Calculated properties

With DFT-r2SCAN, we obtain for Ba2Ti3Nb4O18 (P21/c) a mean atomic volume of 13 A^3/atom.
With EAM (force field), we obtain for Ti3Co2Cu (P4/mmm) (-3% biaxial strain in the (001) plane) a strain energy of 0.578 meV atom⁻¹ and an average of the two in-plane principal stresses (tension taken as positive) of -0.279 GPa.
Calculations on Hg6S2SeTe3 (P3m1) with PET-OMat-S (machine-learned potential) yield a second-order elastic constant C44 of 11.28 GPa, a Poisson's ratio (Hill) of 0.344, a longitudinal sound velocity vl (polycrystalline) of 2.747 km/s, a vt (polycrystal) of 1.339 km/s and a Debye temperature from elastic constants of 140.3 K.
With DFT-r2SCAN, we obtain for Fe2IrPt9 (P4/mmm) a shear modulus of 91.5 GPa, a tensile modulus of 246 GPa, a Poisson ratio of 0.34, a crystallographic density Dx of 19.3 g/cm^3, a B of 262 GPa and an A^U of 0.28.